Simulation summary

With PBE+U, we obtain for Ca4 Mn3 O12 Zr1 (Amm2) (remark: another spin order may be lower) a total spin moment of 2.92 μB/formula unit.
With DFT (r2SCAN), we obtain for LiAuGa2 (Fm-3m) a magnetic moment per formula unit of 0.00 μB.
With DFT (r2SCAN), we obtain for N1 Sb1 Sc2 (P63/mmc) a magnetic moment of 0.00 μB/formula unit.
Calculations on Li1 P1 Ra1 (P63/mmc) with DFT (r2SCAN) yield a total magnetic moment per formula unit of 0.00 Bohr magnetons.